{"compound": "Na2CrO2", "space_group": "P-3m1", "method": "r2SCAN", "optical transmission window width above the lowest-energy plasmon [eV]": 1.02, "C* (CIE L*C*h)": 48, "lightness L*": 54, "CIELAB a*": 28, "b* (yellowness/blueness)": 40, "minimum plasma energy over polarizations [eV]": 0.31}